First-principles data

Task: estimate the GGA-PBEsol result for NbVRe2 (space group Fm-3m).
Answer: Debye temperature Θ_D from the average sound velocity 423.7 K

Task: estimate the HSE06 with r2SCAN's spin-orbit shift result for a HfS2/BiTeCl heterobilayer.
Answer: theoretical E_g(HfS2) 2.01 eV

Task: estimate the r2SCAN+rVV10 result for CsGd2CuSe3S (space group Cmcm, no. 63).
Answer: mean atomic spin moment of gadolinium including its induced spin density 7 Bohr magnetons

Q: What does r²SCAN give for Ni2Cu3Al3 (space group P-62m, no. 189)?
A: The small-sphere absorption in water over the 400–700 nm range is 15 μm²/μm³ and the small-sphere absorption in water over the 700–1350 nm range is 5.4 μm²/μm³.